DFT results

Task: estimate the r2SCAN with HSE06 band edges result for Ga on Si's site in diamond cubic Si in Fd-3m (in the growth that favours it most).
Answer: energy of defect formation with the Fermi level at the gap centre 0.57 eV

Q: What does r2SCAN with HSE06 band edges give for a barium dopant on a rubidium site (Ba_Rb) in RbTmP4O12 in P21/c, No. 14 (at the chemical potential limit most favorable to the defect)?
A: The energy of defect formation with the Fermi level at the gap centre is 0.71 eV.

Task: estimate the r2SCAN with HSE06 band edges result for a fluorine dopant on an oxygen site (F_O) in Ca4P6O19 in P-1, No. 2 (Wyckoff position 2i (0.18, 0.97, 0.44), at the chemical potential limit that most favours the defect).
Answer: energy of defect formation with the Fermi level at the gap centre 1.09 eV

Q: What does r2SCAN with HSE06 band edges give for N on Se's site in Zr2N2Se in P63/mmc (in the growth that favours it most)?
A: The energy of defect formation with the Fermi level at the gap centre is 2.37 eV.

Q: What does r2SCAN with HSE06 band edges give for a boron dopant on a germanium site (B_Ge) in LiCa7Ge3H3 in Pnma, No. 62 (4c site (0.39, 0.25, 0.42), most favorable growth conditions for this defect)?
A: The energy of defect formation with the Fermi level at the gap centre is 1.28 eV.

Task: estimate the r2SCAN with HSE06 band edges result for a fluorine dopant on a selenium site (F_Se) in Zn5TeSe4 in I-4m2, No. 119 (Wyckoff 4f, x = 0, y = 0.5, z = 0.05, most favourable chemical potentials for this defect).
Answer: energy of defect formation with the Fermi level at the gap centre 1.20 eV

Q: What does r2SCAN with HSE06 band edges give for the nickel vacancy (V_Ni) in SrMgNiH4 in P213, No. 198 (atomic chemical potentials pinned by the products of host decomposition) (remark: further charges may be stable)?
A: The energy of defect formation with the Fermi level at the gap centre is 0.73 eV.

Task: estimate the r2SCAN with HSE06 band edges result for Ba on Cs's site in CsCdP3O9 in Pnma (in the growth that favours it most).
Answer: energy of defect formation with the Fermi level at the gap centre 0.45 eV

Task: estimate the r2SCAN with HSE06 band edges result for the oxygen vacancy (V_O) in Ca2Al2O5 in Fmmm, No. 69 (8f (0.25, 0.25, 0.25), growth conditions giving the lowest defect formation energy) (remark: further charges may be stable).
Answer: energy of defect formation with the Fermi level at the gap centre 0.09 eV

Task: estimate the r2SCAN with HSE06 band edges result for a native sulfur interstitial (S_i) in AgCuIn2S4 in I-42m, No. 121 (at the chemical potential limit most favorable to the defect) (remark: further charges may be stable).
Answer: energy of defect formation with the Fermi level at the gap centre 1.73 eV

Q: What does r2SCAN+rVV10 with HSE06 band edges give for lead on the sulfur site (Pb_S) in galena (PbS) (at the chemical potential limit most favorable to the defect) (remark: further charges may be stable)?
A: The energy of defect formation with the Fermi level at the gap centre is 2.18 eV.

Q: What does r2SCAN with HSE06 band edges give for a tin dopant on an indium site (Sn_In) in wolframite-type InTaO4 (at the chemical potential limit most favorable to the defect)?
A: The energy of defect formation with the Fermi level at the gap centre is -0.70 eV.

Task: estimate the r2SCAN with HSE06 band edges result for Zr on Lu's site in Lu2ZrO5 in Cmcm (in the growth that favours it most) (remark: further charges may be stable).
Answer: energy of defect formation with the Fermi level at the gap centre -1.42 eV

Q: What does r2SCAN with HSE06 band edges give for P on S's site in NaS2 in I-42d (site 16e at 0.12 0.65 0.65, in the growth that favours it most)?
A: The energy of defect formation with the Fermi level at the gap centre is 1.94 eV.

Q: What does r2SCAN with HSE06 band edges give for interstitial H in CoAs2 in P21/c (in the growth that favours it most)?
A: The energy of defect formation with the Fermi level at the gap centre is 1.37 eV.

Task: estimate the r2SCAN with HSE06 band edges result for tin on the sulfur site (Sn_S) in La2SnS5 in Pbam, No. 55 (at (0.19, 0.07, 0), Wyckoff 4g, synthesis conditions most conducive to this defect) (remark: further charges may be stable).
Answer: energy of defect formation with the Fermi level at the gap centre 1.39 eV

Task: estimate the r2SCAN+rVV10 with HSE06 band edges result for a rhenium dopant on a molybdenum site (Re_Mo) in 2H-MoS2 (at the chemical potential limit most favorable to the defect) (remark: further charges may be stable; The perfect crystal gains by a distortion that a defect or a carrier set off in another calculation, so it is probably unstable at 0 K, and these numbers are for the undistorted form).
Answer: energy of defect formation with the Fermi level at the gap centre 0.73 eV

Q: What does r2SCAN+rVV10 with HSE06 band edges give for a praseodymium dopant on a cadmium site (Pr_Cd) in CdGaSbS in R3m, No. 160 (at the chemical potential limit most favorable to the defect)?
A: The energy of defect formation with the Fermi level at the gap centre is 1.65 eV.

Q: What does r2SCAN with HSE06 band edges give for a hydrogen interstitial (H_i) in Y3CuSiS7 in P63, No. 173 (at the chemical potential limit most favorable to the defect) (remark: further charges may be stable)?
A: The energy of defect formation with the Fermi level at the gap centre is 1.94 eV.

Task: estimate the r2SCAN+rVV10 with HSE06 band edges result for Sm on In's site in In2Se3 in Cc (site 4a at 0 0.08 0, in the growth that favours it most).
Answer: energy of defect formation with the Fermi level at the gap centre 1.60 eV

Q: What does r2SCAN+rVV10 with HSE06 band edges give for hafnium on the zirconium site (Hf_Zr) in Hf3ZrS8 in R-3m, No. 166 (at the chemical potential limit most favorable to the defect)?
A: The energy of defect formation with the Fermi level at the gap centre is -0.05 eV.

Q: What does r2SCAN with HSE06 band edges give for a tin dopant on an antimony site (Sn_Sb) in Li3SmSb2 in P-3m1, No. 164 (at the chemical potential limit most favorable to the defect) (remark: further charges may be stable)?
A: The energy of defect formation with the Fermi level at the gap centre is 0.16 eV.

Q: What does r2SCAN+rVV10 with HSE06 band edges give for the tellurium vacancy (V_Te) in ScSb3Te6 in R-3m, No. 166 (6c site (0, 0, 0.21), most favorable growth conditions for this defect) (remark: further charges may be stable)?
A: The energy of defect formation with the Fermi level at the gap centre is 1.17 eV.

Task: estimate the r2SCAN with HSE06 band edges result for interstitial O in Li2PdO2 in Immm (in the growth that favours it most) (remark: further charges may be stable).
Answer: energy of defect formation with the Fermi level at the gap centre 1.00 eV